rhombohedral Sc$_{2}$NiGeO$_{6}$ (R3)
functional: r²SCAN+U
net magnetization: 0.00 μB per atom

rhombohedral Zn$_{2}$Be$_{3}$Te$_{5}$ (R3m)
functional: HSE06
calculated VBM–CBM gap: 2.53 eV

monoclinic C$_{2}$H$_{7}$BF$_{4}$N$_{4}$O (P2$_{1}$/c)
functional: r²SCAN+rVV10
number of 2p electrons per carbon atom in filled states: 1.8
centroid of the occupied C 2p PDOS (E$_{VBM}$ = 0): -5.96 eV
number of 1s electrons per hydrogen atom in filled states: 0.5
centroid of the occupied H 1s PDOS (E$_{VBM}$ = 0): -7.25 eV
number of 2p electrons per boron atom in filled states: 0.8
centroid of the occupied B 2p PDOS (E$_{VBM}$ = 0): -6.05 eV

monoclinic MnCoRbSe$_{3}$ (P2$_{1}$/m)
functional: r2SCAN
orbital-resolved DOS at E$_{F}$ for Co 3d (eV⁻¹ per Co atom): 0.21
orbital-resolved DOS at E$_{F}$ for Mn 3d (eV⁻¹ per Mn atom): 0.19
orbital-resolved DOS at E$_{F}$ for Se 4p (eV⁻¹ per Se atom): 0.20

monoclinic NdCeBr$_{5}$ (P2$_{1}$/m)
functional: r²SCAN+rVV10
remark: 4f levels left out
energy above the hull (EAH): 0.0 meV atom⁻¹
mass per unit volume: 5.22 g/cm^3
net magnetic moment excluding Nd 4f moments: 2 μB per formula unit

rhombohedral NpBiCl$_{6}$ (R$\bar{3}$)
functional: r²SCAN+rVV10
conduction-band effective mass: 13.00 m0

orthorhombic CoHfGe (Pnma), +1.5% uniaxial strain along [010]
functional: BEEF-vdW
cell volume per atom: 15.4 Å^3/atom

orthorhombic AuHoBaTe$_{3}$ (Cmcm)
functional: r²SCAN+rVV10 shifted to the HSE06 gap
long-wavelength refractive index: 2.98
optical dielectric constant: 8.90
refractive index at 589 nm: 3.46
long-wavelength birefringence: 0.099
birefringence Δn at 589 nm: 0.125
direct absorption edge (α = 1 μm⁻¹): 1.85 eV